## monoclinic HfMg₄O₈Zr (space group C2/m)
PBEsol results
conventional cell volume: 327.7 Å³
number of formula units Z: 2
volume per atom: 11.70 Å³

## cubic C₄TiZr₃ (space group Pm3̄m)
r2SCAN results
unit cell volume: 99.54 Å³
number of formula units Z: 1
volume per atom: 12.44 Å³